DFT results

PBEsol gives BMo2PW2 (No. 4) a conventional cell volume (Z = 2) of 165.7 Å³ and a volume per atom of 13.81 Å³.
AM05 gives W (Im-3m) a conventional cell volume of 31.43 Å³, a number of atoms in the cell of 2 and a volume per atom of 15.71 Å³.
PBEsol predicts that Pb5S5Se2Zn2 (No. 8) has a unit cell volume of 720.5 Å³ and a number of atoms in the cell of 28.
r2SCAN predicts that Ni3Pd2 (No. 166) has a cell volume (hexagonal axes) of 189.5 Å³ and a number of atoms in the cell of 15.
MACE-MPA-0 (machine-learned potential) gives AgGa2NaSe4 (No. 121) a conventional cell volume (16 atoms) of 425.9 Å³.
r2SCAN+U+rVV10 gives Ca3Co2O5Br2 (Imm2) a unit cell volume of 367.0 Å³ and a number of formula units Z of 2.
r2SCAN+rVV10 predicts that C20H24N6NiO4 (P-1) has a cell volume of 488.4 Å³ and a number of formula units Z of 1.
r2SCAN predicts that MgO (Fm-3m) has a cell volume of 73.82 Å³ and a number of formula units Z of 4.
r2SCAN gives Cr8FeSi3 (P42/mmc) a unit cell volume (24 atoms) of 270.2 Å³.
r2SCAN gives Cl4Cs2FPd (No. 65) a cell volume V of 1000 Å³, a number of formula units Z of 4 and a volume per atom of 31.26 Å³.
r2SCAN gives magnesium ditantalate (No. 60) a unit cell volume of 407.9 Å³ and a number of formula units Z of 4.
PBE predicts that 4H-carborundum has a conventional cell volume of 84.37 Å³ and a number of atoms in the cell of 8.
PBEsol gives Fe3Ge2Zn (No. 191) a unit cell volume (6 atoms) of 83.62 Å³.
r2SCAN gives Sc3Pd2Cu (P4/mmm) a cell volume of 105.9 Å³ and a number of formula units Z of 1.
r2SCAN+D3(BJ)-ATM gives Cu5P2 (No. 72) a volume of the unit cell of 341.9 Å³, a number of atoms in the cell of 28 and a volume per atom of 12.21 Å³.
r2SCAN+SOC gives BaCaPb4 (No. 62) a unit cell volume of 811.9 Å³ and a number of atoms in the cell of 24.
SOGGA11 predicts that Cr5Ga2Ti (No. 115) has a volume of the unit cell (Z = 1) of 107.0 Å³.
r2SCAN+rVV10 predicts that Fe2NbSb (No. 156) has a unit cell volume of 312.2 Å³ and a number of formula units Z of 5.
r2SCAN+rVV10 gives BaInLaSe4 (No. 4) a volume of the unit cell of 430.9 Å³ and a number of formula units Z of 2.
r2SCAN gives Bi2CoHfSc3Zr2 (No. 38) a conventional cell volume (18 atoms) of 395.9 Å³ and a volume per atom of 21.99 Å³.
r2SCAN+rVV10 predicts that vanadium dioxide fluoride (No. 9) has a unit cell volume (16 atoms) of 186.9 Å³.
PBE+D3(BJ)+U predicts that MgSSeZn (No. 156) has a volume of the unit cell of 88.88 Å³, a number of formula units Z of 1 and a volume per atom of 22.22 Å³.
PBEsol predicts that Al3V3N8 (P-6) has a volume of the unit cell (14 atoms) of 173.7 Å³.
r2SCAN gives Mg3Rh3Zn (No. 65) a unit cell volume (Z = 4) of 452.8 Å³ and a volume per atom of 16.17 Å³.